| formula | symmetry | theory | result |
|---|---|---|---|
| calcium-ferrite-type CaGa2O4 | - | r2SCAN | unit cell volume 287.3 Å³; number of atoms in the cell 28 |
| Ba2GaSe4 | No. 14 | r2SCAN | unit-cell volume 1744 Å³; number of atoms in the cell 56 |